Calculated properties

r²SCAN run on Sc-Hf-Fe compound Sc2HfFe [No. 62] finished: average Fe spin magnetic moment within the atomic sphere = 1.59 μB